- rutile IrO2(110)/cubic SrO(100) interface: r²SCAN+rVV10 (remark: this method failed a lab check: work of separation) W_sep 1.25 J/m²
- R-3m Bi3Se4(0001) on Pm-3m YbPd(111): r²SCAN+rVV10 W_sep 2.75 J/m², shortest nearest-neighbor distance across the interface 2.62 Å, junction contact potential 1.74 eV
- cubic Ba3SnO(110)/rhombohedral BaTiO3(11-20) interface: r²SCAN+rVV10 (remark: this method failed a lab check: work of separation) W_sep 0.76 J/m²
- I4/mmm Pt2Si(101) on P21/m Pt6Si5(001): r²SCAN+rVV10 W_sep 2.72 J/m², shortest nearest-neighbor distance across the interface 2.47 Å, junction contact potential -0.09 eV
- P21/m NbSe3(001) on Fm-3m Pb(110): r²SCAN+rVV10 W_sep 0.705 J/m², shortest nearest-neighbor distance across the interface 2.90 Å
- hexagonal V2AlC(0001)/tetragonal W5Si3(100) interface: r²SCAN+rVV10 W_sep 3.94 J/m², shortest nearest-neighbor distance across the interface 2.43 Å, junction contact potential 0.63 eV
- orthorhombic Na2S5(110)/tetragonal InGaAs2(112) [zincblende (110)] interface: r²SCAN+rVV10 W_sep 0.42 J/m², shortest nearest-neighbor distance across the interface 2.65 Å, dipole potential step across the interface -1.26 eV
- cubic LuPd(110)/tetragonal Dy2O2Te(103) interface: r²SCAN+rVV10 (remark: this method failed a lab check: work of separation) W_sep 1.35 J/m²
- monoclinic Ga2Se3(010)/tetragonal CuInS2(110) interface: r²SCAN+rVV10 W_sep 1.17 J/m², shortest nearest-neighbor distance across the interface 2.29 Å, dipole potential step across the interface -0.448 eV
- Cd(0001) on AlF3(10−10) (rhombohedral trifluoride structure): r²SCAN+rVV10 (remark: this method failed a lab check: a work of adhesion's change between two substrates) W_sep 0.18 J/m², W_ad (capped at 2γ_metal) 0.18 J/m², equilibrium wetting angle θ_eq 127 °
- fcc Pd(111)/cubic SrPd2(111) interface: r²SCAN+rVV10 W_sep 2.64 J/m², shortest nearest-neighbor distance across the interface 2.69 Å, junction contact potential 2.42 eV
- corundum-type Mg4Nb2O9(0001)/hexagonal MoSe2(0001) interface: r²SCAN+rVV10 W_sep 0.43 J/m², shortest nearest-neighbor distance across the interface 2.82 Å, dipole potential step across the interface -0.04 eV
- tetragonal W2B(001)/tetragonal ZnSiAs2(100) interface: r²SCAN+rVV10 (remark: this method failed a lab check: work of separation) W_sep 2.91 J/m²
- P42/mnm MgF2(100) on Fm-3m CeO2(110): r²SCAN+rVV10 W_sep 0.559 J/m², shortest nearest-neighbor distance across the interface 1.93 Å, dipole potential step across the interface 1.59 eV
- cubic CdTe(111)B/rhombohedral Al2O3(0001) interface, lattice match 2: r²SCAN+rVV10 W_sep 1.08 J/m², shortest nearest-neighbor distance across the interface 2.26 Å, dipole potential step across the interface -1.03 eV
- rock-salt KI(100)/chalcopyrite MgGeP2(100) interface: r²SCAN+rVV10 W_sep 0.29 J/m², shortest nearest-neighbor distance across the interface 2.87 Å, dipole potential step across the interface -1.50 eV
- R-3m B13C2(0001) on P4mm BaTiO3(100): r²SCAN+rVV10 (remark: this method failed a lab check: work of separation) W_sep 2.95 J/m²
- cubic SrSe(100)/orthorhombic BaCeO3(010) interface: r²SCAN+rVV10 W_sep 1.11 J/m², shortest nearest-neighbor distance across the interface 2.64 Å, dipole potential step across the interface 1.71 eV
- R-3m Bi2Se3(0001) on I4/mmm BaO2(110): r²SCAN+rVV10 W_sep 0.369 J/m², shortest nearest-neighbor distance across the interface 3.34 Å, dipole potential step across the interface 1.45 eV
- orthorhombic Cu3Sn(100)/tetragonal SnO2(101) interface: r²SCAN+rVV10 (remark: this method failed a lab check: work of separation) W_sep 1.73 J/m²
- orthorhombic Cu3Sn(100)/tetragonal ZrO2(100) interface: r²SCAN+rVV10 (remark: this method failed a lab check: work of separation) W_sep 0.85 J/m²
- orthorhombic SrH2(100)/anti-PbCl2-type Cs2S(100) interface: r²SCAN+rVV10 W_sep 0.161 J/m², shortest nearest-neighbor distance across the interface 3.21 Å, dipole potential step across the interface 0.380 eV
- Pm-3m YMg(111) on C2/c Nb2O5(100): r²SCAN+rVV10 (remark: this method failed a lab check: work of separation) W_sep 4.50 J/m²
- orthorhombic InGaN2(100) [wurtzite (11-20)]/tetragonal AgAuF4(100) interface: r²SCAN+rVV10 W_sep 2.33 J/m², shortest nearest-neighbor distance across the interface 1.82 Å, dipole potential step across the interface -1.13 eV